Simulation summary

Al2InB2N5 (R3m, #160) by PET-OMat-S (machine-learned potential) -> unit cell volume (hexagonal axes, Z = 3) 291.9 Å³, volume per atom 9.730 Å³
ZrPd2Si2 (I4/mmm) by PBEsol -> unit cell volume (Z = 2) 155.5 Å³
NaBiO2 (Fdd2) by r2SCAN+rVV10 -> unit cell volume (Z = 8) 480.0 Å³
AlSi3C3N (R3m, #160) by HSE06 -> unit cell volume (hexagonal axes, 24 atoms) 247.9 Å³, volume per atom 10.33 Å³
Ga2Nb (P6/mmm, #191) by PBEsol -> unit cell volume 47.33 Å³, number of formula units Z 1
Sr2PbZrO6 (Fm-3m) by SCAN -> unit cell volume (Z = 4) 588.9 Å³
PtC6Bi2 (R-3m, #166) by r2SCAN+rVV10 -> unit cell volume (hexagonal axes, 27 atoms) 445.2 Å³
GeSi3 (Cmme) by SOGGA -> unit cell volume 346.7 Å³, number of atoms in the cell 16, volume per atom 21.67 Å³
BiCaNaSeS2 (Imm2, #44) by r2SCAN+rVV10 -> unit cell volume (Z = 2) 288.6 Å³, volume per atom 24.05 Å³
ordered SrHf0.5Ti0.5O3 (Fm-3m, #225) by MACE-MPA-0 (machine-learned potential) -> unit cell volume (40 atoms) 527.7 Å³
BeCd3S3Te (P3m1, #156) by HISS -> unit cell volume 196.3 Å³, number of formula units Z 1
SnCs2F6 (Fm-3m, #225) by r2SCAN+D3(BJ) -> unit cell volume 745.0 Å³, number of atoms in the cell 36